First-principles data

Co7In [Fm-3m], at 7.5 GPa by DFT-r2SCAN => DOS within ~0.2 eV of E_F 0.783 states/eV per atom, spin polarization near the Fermi level -65.99 %, highest spin magnetic moment among all atomic sites 1.927 μ_B
BaAsF [Cmcm], (001) face, t_film = 4.3 Å by optPBE-vdW => DOS within ~0.2 eV of E_F 1.025 states/eV per atom
SrMnAl6 [P4/mmm] by SCAN+rVV10 => DOS within ~0.2 eV of E_F 0.356 states/eV per atom, spin polarization near the Fermi level -14.66 %, highest spin magnetic moment among all atomic sites 3.125 μ_B
Mo4ZrN4 [I4/m] by r2SCAN+SOC => DOS within ~0.2 eV of E_F 0.417 states/eV per atom
MnAuNiAl [Pmmm], at the lattice parameters of MnRhNiAl by HISS (remark: doubtful: it relaxed to a cell whose proportions differ from the given one's by over 8%) => DOS within ~0.2 eV of E_F 0.213 states/eV per atom, spin polarization near the Fermi level 0.86 %, highest spin magnetic moment among all atomic sites 4.247 μ_B
1T-vanadium ditelluride by rev-vdW-DF2 => DOS within ~0.2 eV of E_F 0.741 states/eV per atom, mean Fermi velocity ⟨v_F⟩ 2.863 10⁵ m/s, spin polarization near the Fermi level 6.45 %, highest spin magnetic moment among all atomic sites 0.787 μ_B, orbital magnetic moment μ_L of the most magnetic species -0.010 μ_B
HfTaIn4 [P4/mmm], +1% biaxial strain in the (001) plane by rev-vdW-DF2 => DOS within ~0.2 eV of E_F 0.500 states/eV per atom, strain energy E_s 2.356 meV per atom, average in-plane normal stress (+ tensile, − compressive) 1.591 GPa
Zr4AgZn [P4/mmm], at the lattice parameters of Ti4AgZn by DFT-HSE06 => DOS within ~0.2 eV of E_F 0.569 states/eV per atom
ruthenium aluminide [Cmme] by BEEF-vdW => DOS within ~0.2 eV of E_F 1.055 states/eV per atom
WC-type niobium nitride by DFT (LDA) => DOS within ~0.2 eV of E_F 0.131 states/eV per atom
AuInSn2 [P4mm] by DFT-PBEsol => DOS within ~0.2 eV of E_F 0.427 states/eV per atom, isotropic shear modulus μ (Hill approximation) 9.38 GPa, Hill-averaged Young's modulus 26.88 GPa, C11 74.02 GPa, C12 59.31 GPa, C13 62.73 GPa
TiAl2Si2 [P-3m1], at the lattice parameters of ScAl2Si2 by LAK => DOS within ~0.2 eV of E_F 0.470 states/eV per atom
ScNiGa [P-62m], +3% [1-100] uniaxial strain, lateral dimensions fixed by DFT-PBEsol (remark: doubtful) => DOS within ~0.2 eV of E_F 0.753 states/eV per atom, strain energy E_s 7.166 meV per atom
CaYRh2 [P4/mmm], (110) face, t_film = 4.8 Å by DFT (LDA) => DOS within ~0.2 eV of E_F 0.567 states/eV per atom
Ta5Au3 [P4/mmm], at the lattice parameters of Zr5Au3 by DFT-r2SCAN => DOS within ~0.2 eV of E_F 1.254 states/eV per atom
Nb3Au2 [I4/mmm] by DFT-r2SCAN => DOS within ~0.2 eV of E_F 0.660 states/eV per atom
MgAu5P [P4/mmm] by LAK => DOS within ~0.2 eV of E_F 0.318 states/eV per atom
Ta3TiC4, (11-20) surface slab, ~8 Å thick ({110} of the parent cubic lattice) by DFT-PBEsol => DOS within ~0.2 eV of E_F 0.351 states/eV per atom
BaCrF6 [R-3m], (0001)-plane biaxial strain: -0.5% by DFT-PBEsol => DOS within ~0.2 eV of E_F 0.908 states/eV per atom, spin polarization near the Fermi level 100 %, highest spin magnetic moment among all atomic sites 1.694 μ_B, strain energy E_s 0.232 meV per atom, average in-plane normal stress (+ tensile, − compressive) -0.647 GPa
LaPtAl3 [I4mm], at the lattice parameters of SrPtAl3 by DFT-r2SCAN => DOS within ~0.2 eV of E_F 0.485 states/eV per atom, intraband plasma frequency ω_p (isotropic average) 4.420 eV, free-carrier plasma energy in the ab plane 4.609 eV, intraband plasma frequency ω_p (E ∥ c) 4.016 eV, direction-averaged ρλ 14.97 10⁻¹⁶ Ω m², bulk resistivity × MFP, basal plane 14.10 10⁻¹⁶ Ω m²
ReMoS3Te [P3m1] by r2SCAN+D3(BJ)-ATM => DOS within ~0.2 eV of E_F 0.398 states/eV per atom
SrCaAuAg, (110) surface slab, roughly 8 angstroms thick by DFT-HSE06 => DOS within ~0.2 eV of E_F 0.564 states/eV per atom
IrRh2Al3 [Cmmm] by r2SCAN+rVV10 => DOS within ~0.2 eV of E_F 0.280 states/eV per atom
CoNi3Sn2 [P-3m1], -1.2% biaxial strain in the (0001) plane by DFT-PBEsol => DOS within ~0.2 eV of E_F 0.656 states/eV per atom, strain energy E_s 5.070 meV per atom, average in-plane normal stress (+ tensile, − compressive) -5.224 GPa
TiMnPdCd [Pmmm], (010)-plane biaxial strain: +0.75% by MS0 (remark: doubtful) => DOS within ~0.2 eV of E_F 0.685 states/eV per atom, mean Fermi velocity ⟨v_F⟩ 3.664 10⁵ m/s, spin polarization near the Fermi level -20.84 %, highest spin magnetic moment among all atomic sites 3.315 μ_B
Au2AgSn4 [R-3m], pressurized to 3 GPa by DFT-PBEsol => DOS within ~0.2 eV of E_F 0.385 states/eV per atom
V5Pb [Cmmm] by DFT (LDA) => DOS within ~0.2 eV of E_F 0.947 states/eV per atom
iron diboride [R-3m] by SCAN => DOS within ~0.2 eV of E_F 0.555 states/eV per atom
Ir8Rh, (100) film, about 8 Å thick ({110} on the underlying cubic axes), with Au for the outermost Ir by DFT-HSE06 => DOS within ~0.2 eV of E_F 0.915 states/eV per atom
TaSiTe [P4/nmm], 2D form, 3-layer by MS-PBEl => DOS within ~0.2 eV of E_F 0.420 states/eV per atom
Hf4GaSi [I422] by DFT-PBEsol => DOS within ~0.2 eV of E_F 0.715 states/eV per atom, isotropic shear modulus μ (Hill approximation) 87.50 GPa, Hill-averaged Young's modulus 216.4 GPa, C11 226.8 GPa, C12 90.88 GPa, C13 84.58 GPa
Ti2MoAl [P4/mmm], (110) face, t_film = 9.1 Å by DFT-r2SCAN => DOS within ~0.2 eV of E_F 0.994 states/eV per atom